DFT results

formula & space group & system & theory & remark & result & measured \\
\hline
orthorhombic K$_{5}$AuO$_{2}$At$_{2}$ & #55 & - & r2SCAN+rVV10 & - & V$_{zz}$(O) 10.8 ×10²¹ V/m²; η of the EFG at O 0.03; modulus of the oxygen nuclear quadrupole coupling e²Qq/h 6.66 MHz; max. NQR freq. (O) 2.00 MHz; V$_{zz}$(At) 5.77 ×10²¹ V/m² & - \\
Ca8Al & I4/mmm & - & DFT-r2SCAN & - & average Bader charge of Ca 0.37 e; average Bader charge of Al -2.93 e & - \\
ErTiGe & P4/nmm & (101) surface, ending in half a plane of Ge over Ti & DFT-r2SCAN & - & work function 4.53 eV & - \\
monoclinic BaAg$_{2}$GeS$_{3}$Se & #4 & (100)-plane biaxial strain: -2% & DFT-HSE06 & - & calculated direct band gap 1.613 eV; strain energy 3.592 meV/atom; ⟨σ$_{∥}$⟩ (tension positive) -1.164 GPa & - \\
orthorhombic Y$_{7}$GaS$_{5}$ & #63 & - & DFT-r2SCAN & - & average Bader volume per Y atom 17.1 Å³; average Bader volume per Ga atom 38.4 Å³; average Bader volume per S atom 27.0 Å³ & - \\
orthorhombic Fe$_{5}$CoAl$_{2}$ & #55 & - & DFT-r2SCAN & - & V/N 12.1 Å^3/atom & - \\
orthorhombic Ca$_{2}$Bi$_{2}$O$_{7}$ & #74 & free holes & r2SCAN + SOC & The undoped crystal's own electrons and holes change the coefficient by 10 μV/K or more up to 10¹⁹ per cm³ at 900 K, and the second set's often at heavier doping and lower temperature too. Those values, of which some even have their sign reversed, hang on the gap, and on giving electrons and holes the same relaxation time. r2SCAN usually makes a gap too narrow. HSE06 gives these bands a gap of 1.93 eV & S at carrier concentration 1e+18 cm⁻³ and T = 300 K 739 uV/K; S at carrier concentration 1e+19 cm⁻³ and T = 300 K 541 uV/K; S at carrier concentration 1e+20 cm⁻³ and T = 300 K 344 uV/K; S at carrier concentration 1e+21 cm⁻³ and T = 300 K 159 uV/K & - \\
tetragonal AgCu$_{5}$ (110) surface & #123 & 3.7 Å thick film & r2SCAN+SOC & doubtful: it includes the strain energy of another functional's geometry & surface energy 1.51 J m-2 & - \\
tetragonal Ta$_{3}$W$_{2}$ & #139 & - & DFT-r2SCAN & - & free-carrier plasma energy without interband screening 7.10 eV; smallest eigenvalue of the unscreened plasma frequency tensor 6.06 eV; lowest plasmon frequency 23.89 eV; α$_{s}$ (opaque sample) 36 %; luminous transmittance T$_{lum}$ for a 10 nm thin film 22 %; width of the hyperbolic frequency range 0.00 eV & - \\
tetragonal YPt$_{2}$Si$_{2}$ & #139 & - & PET-OMat-S (machine-learned potential) & - & E$_{form}$ -1.04 eV per atom & - \\
V$_{x}$Zr$_{1-x}$N (x = 0.75) & #225 & substitutionally disordered alloy & DFT-r2SCAN & - & mean magnitude of m$_{s}$(V) inside atomic spheres 1.28 μ_B & - \\
HgHfS2 & P3m1 & - & r2SCAN+rVV10 & - & η of the EFG at Hf 0.00 & - \\
tetragonal LaMo$_{2}$Si$_{2}$C & #123 & under uniaxial strain of +2.4% in the [110] direction & DFT-r2SCAN & - & average Poisson strain -0.652 % & - \\
LuZn & Pm-3m & on the lattice of ScZn & rev-vdW-DF2 & - & C44 72.88 GPa; polycrystalline Poisson's ratio ν (Hill average) 0.309; longitudinal wave velocity of the polycrystalline aggregate 4.020 km s⁻¹; v$_{t}$ (polycrystal) 2.112 km s⁻¹; Debye temperature Θ$_{D}$ from the average sound velocity 265.9 K & - \\
solid solution of sodium in copper at a temperature of 600 K & - & - & DFT-r2SCAN & - & ΔG$_{seg}$ (bulk → GB) -0.753 eV; lowest site segregation energy ΔE$_{seg}$ -0.889 eV; ΔV per solute atom 7.10 Å³ & - \\
trigonal CdHgZn$_{4}$Te$_{6}$ & #156 & - & DFT-PBEsol & - & minimum optical phonon frequency ω$_{min}$ at the Γ point (imaginary modes negative) 18.37 cm⁻¹ & - \\
rocksalt InN & #225 & under uniaxial strain of -3% in the [110] direction & r2SCAN+SOC & - & strain energy 10.98 meV/atom; uniaxial stress (+ tensile, − compressive) -9.522 GPa & - \\
Ca₂Ag₂US₆ & No. 12 & - & r2SCAN + SOC & - & valence-band spin splitting Δ$_{v}$ 0.00 meV; VB spin-splitting coefficient α 0.00 eV Å; conduction band spin-splitting energy 0.00 meV; conduction-band spin-splitting coefficient α 0.00 eV Å & - \\
tetragonal Cu$_{2}$CdGeTe$_{4}$ & #121 & - & r2SCAN+rVV10 & - & rigidity modulus 23 GPa; Young's modulus 59 GPa & - \\
Ho2FeC4 & Ibam & (110) surface, ending in Ho over C & DFT-r2SCAN & - & displacement of surface holmium atoms away from the middle of the slab -0.24 Å & - \\
half-Heusler TiNiSn & #216 & - & DFT-r2SCAN & - & density 7.27 g/cm³; E$_{hull}$ (compound itself excluded from the hull) -144 meV/atom; cohesive energy E$_{c}$ 4.78 eV per atom & density 7.14 g/cm³ (AgAsMg type, powder, X-ray density) \\
monoclinic Ag$_{4}$MnGe$_{2}$S$_{7}$ & #9 & for T = 300 K & DFT-r2SCAN & - & single-grain lattice thermal conductivity κ$_{l}$ (a axis, 100 nm grain) 0.36 W/m·K; κ$_{L}$ ∥ b (within one 100 nm grain) 0.29 W/m·K; single-grain lattice thermal conductivity κ$_{l}$ (c axis, 100 nm grain) 0.32 W/m·K & - \\
monoclinic CuZn$_{4}$AlS$_{6}$ (100) surface & #4 & - & the study of adsorption in HSE06+D4 (starting from r2SCAN's structures) & - & CO adsorption energy (HSE06+D4) -0.65 eV & - \\
monoclinic Sc(NH$_{3}$)(NH$_{2}$)F$_{2}$ & #14 & - & r2SCAN+rVV10 & - & m$_{e}$* 11.00 m_e & - \\
monoclinic K$_{2}$Hg$_{2}$CdTe$_{4}$ & #12 & - & r2SCAN+rVV10 & - & average Bader volume per K atom 22.9 Å³; average Bader volume per Hg atom 26.7 Å³; average Bader volume per Cd atom 21.1 Å³; average Bader volume per Te atom 44.5 Å³ & - \\
Pt(111) coating on SiO$_{2}$(001) (α-cristobalite type) & - & - & r2SCAN+rVV10 with HSE06 band edges & - & n-type Schottky barrier height 4.14 eV & Pt on SiO2 (amorphous): Schottky barrier for electrons 4.3 eV (film, internal photoemission) \\
cubic Ba$_{3}$BiO & #221 & - & r2SCAN+rVV10 & - & density 6.67 g/cm³; E$_{hull}$ (compound itself excluded from the hull) 25 meV/atom; cohesive energy E$_{c}$ 4.17 eV per atom; DOS at E$_{F}$ 0.53 per eV per atom & - \\
ZrNiSi & Pnma & - & DFT-r2SCAN & - & total magnetic moment per atom 0.00 μB/atom & - \\
trigonal TiV$_{5}$ & #164 & - & OFR2 & - & density of states N(E) averaged over approximately E$_{F}$ ± 0.2 eV 1.743 states/eV per atom & - \\
tetragonal Sc$_{4}$Pt$_{5}$In & #123 & - & DFT-r2SCAN & - & V/N 17.7 Å^3/atom & - \\
Tl₂CuNpCl₈ & No. 10 & - & r2SCAN+rVV10 & - & total magnetic moment per atom 0.00 μB/atom & - \\
trigonal Ca$_{3}$Ga$_{3}$Ge$_{3}$O$_{14}$ & #150 & - & DFT-r2SCAN & - & hydrostatic bulk modulus 112 GPa & - \\